Simulation summary

Within r2SCAN meta-GGA, filled beta-cristobalite-type CsTaN2 is found to have a unit cell volume (Z = 8) of 701.4 Å³ and a volume per atom of 21.92 Å³.
CsRbIn2Br6 (Cm) was studied in DFT (PBEsol), where its cell volume equals 836.8 Å³, its number of formula units Z equals 2 and its volume per atom equals 41.84 Å³.
Within r2SCAN meta-GGA, Ba1 H1 Na1 O1 (P4/nmm) is found to have a unit cell volume (8 atoms) of 137.1 Å³.
YCuTe2 (yttrium copper telluride) (R3m) was studied in r2SCAN meta-GGA, where its cell volume (hexagonal axes, Z = 3) equals 348.5 Å³ and its volume per atom equals 29.04 Å³.
V3Cr3Sb2 (vanadium chromium antimonide) (R32) was studied in r2SCAN meta-GGA (remark: doubtful: a missing or small moment may come from starting with too little spin, or none), where its cell volume V (hexagonal axes) equals 336.0 Å³ and its number of formula units Z equals 3.
CsScI4 (cesium scandium iodide) (I41/a) was studied in r2SCAN+rVV10, where its unit cell volume (24 atoms) equals 1185 Å³.
Within SevenNet-0 (machine-learned potential), Li8HfO6 (lithium hafnium oxide) (R-3) is found to have a volume of the unit cell (hexagonal axes, 45 atoms) of 408.9 Å³ and a volume per atom of 9.087 Å³.
Within HSE06 hybrid DFT, CsCl-type cesium iodide is found to have a cell volume of 100.4 Å³ and a number of atoms in the cell of 2.
Within r2SCAN meta-GGA, TaMnB3 (Cmcm) is found to have a volume of the conventional unit cell of 178.0 Å³ and a number of formula units Z of 4.
Within LDA+SOC, HfO2 (P42/nmc) is found to have a volume of the unit cell of 63.19 Å³ and a number of formula units Z of 2.
TiMoC2 (titanium molybdenum carbide) (R3m) was studied in HSE06 hybrid DFT, where its unit-cell volume (hexagonal axes) equals 120.8 Å³ and its number of atoms in the cell equals 12.
H1 I1 K2 S1 (P21/m) was studied in DFT (PBEsol), where its unit cell volume (Z = 2) equals 304.6 Å³ and its volume per atom equals 30.46 Å³.
Ho4Ir7Ge6 (holmium iridium germanide) (Im-3m) was studied in r2SCAN meta-GGA, where its unit cell volume (Z = 2) equals 577.3 Å³ and its volume per atom equals 16.98 Å³.
Within r2SCAN+U, BaV10O17 (barium vanadium oxide) (C2/c) is found to have a conventional cell volume (Z = 4) of 1213 Å³ and a volume per atom of 10.83 Å³.
MgZn2O3 (Cc) was studied in WC, where its unit cell volume (Z = 4) equals 285.9 Å³.
Within AM05, SrCuSi (I41md) is found to have a unit cell volume (12 atoms) of 259.4 Å³.
Within BEEF-vdW, the Nb-Ru-Pt compound Nb4Ru5Pt (C2/m) is found to have a unit cell volume (Z = 2) of 316.9 Å³ and a volume per atom of 15.84 Å³.
α-NaFeO2-type potassium bismuth sulfide was studied in r2SCAN meta-GGA, where its unit cell volume (hexagonal axes, 12 atoms) equals 326.9 Å³.
Within r2SCAN+D3(BJ), RbKTl2S2 (rubidium potassium thallium sulfide) (Pm) is found to have a unit-cell volume of 193.4 Å³ and a number of formula units Z of 1.
Pd7In (I4/mmm) was studied in GFN1-xTB (tight binding), where its unit-cell volume equals 254.1 Å³ and its number of atoms in the cell equals 16.
KAgC2 (P42/mmc) was studied in PET-MAD-S 1.6 (machine-learned potential), where its volume of the conventional unit cell equals 197.1 Å³ and its number of formula units Z equals 2.
C2 Hf3 N1 (P-3m1) was studied in MS-B86bl, where its conventional cell volume equals 72.92 Å³, its number of atoms in the cell equals 6 and its volume per atom equals 12.15 Å³.
In2Bi2Se5 (indium bismuth selenide) (P-3m1) was studied in vdW-DF-C09, where its cell volume equals 243.9 Å³ and its number of formula units Z equals 1.
Y4Al2O (yttrium aluminum oxide) (I4/mmm) was studied in r2SCAN meta-GGA, where its unit cell volume equals 337.5 Å³ and its number of atoms in the cell equals 14.